formula	symmetry	method	remark	net magnetic moment [μB per formula unit]
epsilon-FeSi	-	r2SCAN	the magnetic order is undecided	0.00
LaTa₃W₃MoS₁₄	P6₃/m, No. 176	r2SCAN+rVV10	-	0.00